Computed values

tetragonal Ca₂Co [#139] was studied in r2SCAN meta-GGA, where its real part of the dielectric function at 633 nm equals -3.8 and its absorptive part ε2 of the complex permittivity for 633 nm light equals 14.

Within r2SCAN+rVV10, monoclinic Pd₂IrSe₆ [#12] is found to have a real part of the dielectric function at 633 nm of -4.4 and an absorptive part ε2 of the complex permittivity for 633 nm light of 22.

Within r2SCAN meta-GGA, La5PdGe2 [Pbam] is found to have a real part of the dielectric function at 633 nm of -0.49 and an absorptive part ε2 of the complex permittivity for 633 nm light of 17.

tetragonal CaInGa₂ [#123] was studied in r2SCAN meta-GGA, where its real part of the dielectric function at 633 nm equals -28 and its absorptive part ε2 of the complex permittivity for 633 nm light equals 17.

YZn3Mn4O12 [Im-3] was studied in r2SCAN+U, where its real part of the dielectric function at 633 nm equals 6.6 and its absorptive part ε2 of the complex permittivity for 633 nm light equals 4.6.

Within r2SCAN meta-GGA, monoclinic Nb₂Ru₃Zn₂ [#12] is found to have a real part of the dielectric function at 633 nm of 16 and an absorptive part ε2 of the complex permittivity for 633 nm light of 32.

Y2RuCu [Fm-3m] was studied in r2SCAN meta-GGA, where its real part of the dielectric function at 633 nm equals -3.6 and its absorptive part ε2 of the complex permittivity for 633 nm light equals 16.

tetragonal MgZr₂In₂ [#127] was studied in r2SCAN meta-GGA, where its real part of the dielectric function at 633 nm equals -1.2 and its absorptive part ε2 of the complex permittivity for 633 nm light equals 16.

orthorhombic TmNiSn [#62] was studied in r2SCAN meta-GGA, where its real part of the dielectric function at 633 nm equals 1.8 and its absorptive part ε2 of the complex permittivity for 633 nm light equals 16.

orthorhombic Y₄Ge₃Si [#25] was studied in r2SCAN meta-GGA, where its real part of the dielectric function at 633 nm equals 7.0 and its absorptive part ε2 of the complex permittivity for 633 nm light equals 12.

Within r2SCAN meta-GGA, orthorhombic MnAl₂ [#65] is found to have a real part of the dielectric function at 633 nm of 0.64 and an absorptive part ε2 of the complex permittivity for 633 nm light of 31.

NiBi [Cmcm] was studied in r2SCAN meta-GGA, where its real part of the dielectric function at 633 nm equals -11 and its absorptive part ε2 of the complex permittivity for 633 nm light equals 22.